When a (100) slab of orthorhombic LaPd2Ge (Pnma) (terminated by La over Ge) is calculated with r2SCAN, the outward displacement of the outermost La atoms relative to the slab centre is -0.19 Å.